Crystal, Space group, Theory, Result
EuTl3, Pm-3m, r²SCAN, energy above hull 0.0 meV/atom; cohesive energy 2.45 eV/atom; states at Fermi level 0.75 per eV per atom; unenhanced Sommerfeld coefficient 7.04 mJ/(mol K²); density 11.13 g/cm³; formation energy with spin-orbit coupling -0.387 eV/atom
WMoCr, P3m1, r²SCAN, energy above hull 143 meV/atom; cohesive energy 5.56 eV/atom; states at Fermi level 0.45 per eV per atom; unenhanced Sommerfeld coefficient 3.18 mJ/(mol K²); density 12.76 g/cm³
La3P2Te, P-3m1, r2SCAN+rVV10, energy above hull 0.0 meV/atom; cohesive energy 5.61 eV/atom; states at Fermi level 0.26 per eV per atom; unenhanced Sommerfeld coefficient 3.72 mJ/(mol K²); density 5.68 g/cm³; formation energy with spin-orbit coupling -1.900 eV/atom
Ti5TaSn2, P-4m2, r²SCAN, energy above hull 36 meV/atom; cohesive energy 5.02 eV/atom; states at Fermi level 1.00 per eV per atom; unenhanced Sommerfeld coefficient 18.88 mJ/(mol K²); density 7.50 g/cm³; formation energy with spin-orbit coupling -0.286 eV/atom
Ag5Al, Pmmn, r²SCAN, energy above hull 30 meV/atom; cohesive energy 3.01 eV/atom; states at Fermi level 0.31 per eV per atom; unenhanced Sommerfeld coefficient 4.32 mJ/(mol K²); density 9.29 g/cm³
SmPd2Ga2, I4/mmm, r²SCAN, energy above hull 26 meV/atom; states at Fermi level 0.67 per eV per atom; unenhanced Sommerfeld coefficient 7.90 mJ/(mol K²); density 8.97 g/cm³
Zr2ZnAs, P2_1/m, r²SCAN, energy above hull 39 meV/atom; cohesive energy 4.78 eV/atom; states at Fermi level 0.44 per eV per atom; unenhanced Sommerfeld coefficient 4.12 mJ/(mol K²); density 7.22 g/cm³
Fe2Pd2Au, C2/m, r²SCAN, energy above hull 43 meV/atom; cohesive energy 4.28 eV/atom; states at Fermi level 0.50 per eV per atom; unenhanced Sommerfeld coefficient 5.85 mJ/(mol K²); density 11.88 g/cm³; formation energy with spin-orbit coupling -0.093 eV/atom